At the MS0 level, Mg2AsBiO6 (R3) shows an electron band mass of 0.70 m_0.